MgSiP$_2$ (#33), point defect P$_{\mathrm{Si}}$, in the growth that favours it most
functional: r2SCAN with HSE06 band edges
remark: further charges may be stable
E$_{form}$ (E$_F$ at midgap): 1.03 eV

YMoN$_2$ (#2)
functional: r2SCAN
high-frequency dielectric constant ε$_∞$ (r2SCAN): 20.81

CaTa2O(P4O13)(P2O7) (C2/m), Ta on Ca's site, in the growth that favours it most
functional: r2SCAN with HSE06 band edges
remark: further charges may be stable
defect formation energy at the valence band maximum (q = +3): -9.29 eV
defect formation energy at the valence band maximum (q = +2): -5.97 eV

CuRhTeO$_6$ (#163)
functional: r2SCAN
magnetic moment: 0.22 μ_B/atom

AlTi2O4 (I-4)
functional: r2SCAN+U shifted to the HSE06 gap
RI (long-wavelength limit): 2.78
optical permittivity ε$_{opt}$: 7.71
n at 589 nm: 1.73
lowest photon energy with direct absorption coefficient α$_{dir}$ ≥ 1 μm⁻¹: 1.18 eV
computed blueshift of the absorption onset from the bandgap: 0.03 eV
lowest photon energy with direct absorption coefficient α$_{dir}$ ≥ 10 μm⁻¹: 1.29 eV

Zr$_2$VMn$_3$ (#194), double counting: fixed, bands: pbesol, kelvin: 600
functional: PBEsol+DMFT at 600 K with a fixed double counting, paramagnetic
E$_g$ (DMFT, paramagnetic): 0.0 eV
m*/m$_{band}$ (DMFT): 2.20
DMFT electronic specific heat coefficient per formula unit: 46.5 mJ/(mol K²)
maximum persistent local magnetic moment along one axis in the paramagnetic state (DMFT): 1.20 μB
largest instantaneous local magnetic moment along one axis from DMFT: 2.46 μB

LaLuO$_3$ (#148)
functional: r2SCAN
vibrational free energy at 50 K: 51 meV atom⁻¹
vibrational free energy at 100 K: 48 meV atom⁻¹
vibrational free energy at 200 K: 35 meV atom⁻¹
vibrational free energy at 298 K: 13 meV atom⁻¹
vibrational free energy at 600 K: -92 meV atom⁻¹
vibrational free energy at 1000 K: -290 meV atom⁻¹

SrGa2S4 (Cccm), at 600 K
functional: r2SCAN
lattice thermal conductivity (k$_L$): 1.9 W m-1 K-1
lattice thermal conductivity κ$_{pure}$ of isotopically pure material: 1.9 W m-1 K-1
lattice thermal conductivity at a crystallite size of 100 nm: 1.5 W m-1 K-1
lattice component of thermal diffusivity: 1.1 mm²/s
constant-volume volumetric heat capacity ρc_v: 1.69 MJ/(m³ K)
heat-capacity-weighted anharmonic phonon linewidth as a percentage of frequency: 5.0

HfTa$_2$VS$_8$ (#10)
functional: HSE06+D3(BJ)
density of states within about 0.4 eV of the Fermi energy: 0.173 states/eV per atom
spin polarization around the Fermi energy: -2.90 %
max. atomic spin moment m$_s$: 1.779 μB

Hf$_6$FeSn$_2$ (#189)
functional: r2SCAN
elastic stiffness constant C$_{11}$: 194 GPa
elastic stiffness constant C$_{12}$: 93.5 GPa
elastic stiffness constant C$_{13}$: 93.2 GPa
elastic stiffness constant C$_{33}$: 165 GPa
elastic stiffness constant C$_{44}$: 91.3 GPa

Pd$_3$Te$_2$Se$_2$ (#12)
functional: r2SCAN
unscreened plasma frequency: 3.33 eV
root mean square (RMS) electron velocity on the Fermi surface: 4.61 ×10⁵ m/s
bulk resistivity × electron mean free path: 22.3 ×10⁻¹⁶ Ω m²
minimum plasma frequency: 2.67 eV
maximum plasma frequency: 3.82 eV
product of resistivity and electron mean free path along the most favourable axis: 18.2 ×10⁻¹⁶ Ω m²

Mg3Mo2Al18 (Fd-3m)
functional: r2SCAN
remark: without LO-TO splitting
highest Γ-point phonon frequency: 423 cm-1

La$_4$Bi$_2$O$_9$ (#1), point defect Va$_{\mathrm{La}}$, site 1a at 0.05 0.68 0.36, in the growth that favours it most
functional: r2SCAN with HSE06 band edges
remark: further charges may be stable
E$_{form}$ (E$_F$ at midgap): 0.39 eV

Ge4Sn (R3m)
functional: r2SCAN+SOC
density of states within about 0.2 eV of the Fermi energy: 0.028 states/eV per atom

WMoSe$_4$ (#8), at 6 GPa
functional: HSE06+D3
lowest optical phonon frequency at Γ (imaginary shown as negative): 110.0 cm-1

Sr$_2$Sn$_2$Bi (#127)
functional: HSE06
computed band gap: 0.00 eV

CaMnBi$_2$ (#129)
functional: r2SCAN
magnetic moment: 0.00 μ_B/atom

Sr$_2$CuGaO$_3$S (#129), holes
functional: HSE06 + spin-orbit coupling
thermopower S with 1e+18 carriers/cm³ at 900 K: 688 uV/K
thermopower S with 1e+19 carriers/cm³ at 900 K: 489 uV/K
thermopower S with 1e+20 carriers/cm³ at 900 K: 291 uV/K
thermopower S with 1e+21 carriers/cm³ at 900 K: 100 uV/K

NiZrGeAs (#129), +1.5% shear strain between [110] and [001]
functional: r2SCAN
magnetic moment: 0.09 μ_B/atom

CSO$_3$ClF$_3$ (#14)
functional: r2SCAN+rVV10
hole effective mass at 3° from [101]: 1.7 m₀
hole effective mass at 2° from [10$\bar{1}$]: 42 m₀

Ti4RuIrSi4 (C2/m)
functional: PET-MAD-S 1.6 (machine-learned potential)
Voigt–Reuss–Hill shear modulus: 75.80 GPa
Young's modulus E in the Hill approximation: 196.6 GPa
ω$_{max}$(Γ) of the simulation cell: 499.3 cm-1
mixing enthalpy with respect to Immm Ti$_2$IrSi$_2$ and Immm Ti$_2$RuSi$_2$: -5.699 meV atom⁻¹
isotropic Poisson ratio (VRH): 0.297
polycrystalline longitudinal sound velocity: 6.225 km s⁻¹

Ta2Ni3Ga (P63/mmc)
functional: r2SCAN
incompressibility: 220 GPa

Pt2Cu5 (C2/m)
functional: r2SCAN
density of states at the Fermi level: 0.31 per eV per atom

MnCo$_3$Ga$_4$ (#123)
functional: r2SCAN
average partial charge on manganese by Bader partitioning: 0.29 e
average partial charge on cobalt by Bader partitioning: -0.33 e
average partial charge on gallium by Bader partitioning: 0.18 e